formula, symmetry, system, method, result
Ba3P14, P21/c, at a temperature of 600 K, DFT-r2SCAN, cubic-to-harmonic force ratio in percent at classical thermal displacements 24; % of heat-carrying phonon scattering from 4ph processes 15; coherences' conductivity κC as a percentage of total lattice thermal conductivity 42
Zn2SnO4, P4122, at a temperature of 600 K, DFT-r2SCAN, cubic-to-harmonic force ratio in percent at classical thermal displacements 23; % of heat-carrying phonon scattering from 4ph processes 13; coherences' conductivity κC as a percentage of total lattice thermal conductivity 15
Ti3P-type Nb3Si, P42/n, at a temperature of 600 K, DFT-r2SCAN, cubic-to-harmonic force ratio in percent at classical thermal displacements 17; % of heat-carrying phonon scattering from 4ph processes 4; coherences' conductivity κC as a percentage of total lattice thermal conductivity 7
Ga2CrS4, P-1, at a temperature of 300 K, r2SCAN+rVV10, cubic-to-harmonic force ratio in percent at classical thermal displacements 20; % of heat-carrying phonon scattering from 4ph processes 7; coherences' conductivity κC as a percentage of total lattice thermal conductivity 1
CoAs2O4, P42/m, at a temperature of 600 K, r2SCAN+U, cubic-to-harmonic force ratio in percent at classical thermal displacements 22; % of heat-carrying phonon scattering from 4ph processes 21; coherences' conductivity κC as a percentage of total lattice thermal conductivity 20
AlNbO4, Pbcn, at a temperature of 600 K, DFT-r2SCAN, cubic-to-harmonic force ratio in percent at classical thermal displacements 18; % of heat-carrying phonon scattering from 4ph processes 16; coherences' conductivity κC as a percentage of total lattice thermal conductivity 36
Cs2NaMnF6, I4/mmm, at 300 K, r2SCAN+U, cubic-to-harmonic force ratio in percent at classical thermal displacements 25; % of heat-carrying phonon scattering from 4ph processes 15; coherences' conductivity κC as a percentage of total lattice thermal conductivity 13
Sm(SO4)(OH), P21/c, at 300 K, DFT-r2SCAN, cubic-to-harmonic force ratio in percent at classical thermal displacements 14
ScOCl, Pmmn, at a temperature of 600 K, r2SCAN+rVV10, cubic-to-harmonic force ratio in percent at classical thermal displacements 22; % of heat-carrying phonon scattering from 4ph processes 31; coherences' conductivity κC as a percentage of total lattice thermal conductivity 7
Cu2BeSnS4, I-42m, at 600 K, DFT-r2SCAN, cubic-to-harmonic force ratio in percent at classical thermal displacements 28; % of heat-carrying phonon scattering from 4ph processes 20; coherences' conductivity κC as a percentage of total lattice thermal conductivity 6
Na3Sc(BO3)2, P21/c, at a temperature of 300 K, DFT-r2SCAN, cubic-to-harmonic force ratio in percent at classical thermal displacements 15
RbSm3F10, Fm-3m, at a temperature of 300 K, DFT-r2SCAN, cubic-to-harmonic force ratio in percent at classical thermal displacements 19; % of heat-carrying phonon scattering from 4ph processes 10; coherences' conductivity κC as a percentage of total lattice thermal conductivity 15
Cu2CdSiTe2Se2, Fmm2, at a temperature of 600 K, r2SCAN+rVV10, cubic-to-harmonic force ratio in percent at classical thermal displacements 30; % of heat-carrying phonon scattering from 4ph processes 26; coherences' conductivity κC as a percentage of total lattice thermal conductivity 10
HgCdS2, I-42d, at a temperature of 300 K, r2SCAN+rVV10, cubic-to-harmonic force ratio in percent at classical thermal displacements 26; % of heat-carrying phonon scattering from 4ph processes 40; coherences' conductivity κC as a percentage of total lattice thermal conductivity 21
SmZrF7, P21/c, at a temperature of 300 K, DFT-r2SCAN, cubic-to-harmonic force ratio in percent at classical thermal displacements 19; % of heat-carrying phonon scattering from 4ph processes 15; coherences' conductivity κC as a percentage of total lattice thermal conductivity 32
anorpiment (As2S3), -, at a temperature of 300 K, r2SCAN+rVV10, cubic-to-harmonic force ratio in percent at classical thermal displacements 16; % of heat-carrying phonon scattering from 4ph processes 12; coherences' conductivity κC as a percentage of total lattice thermal conductivity 9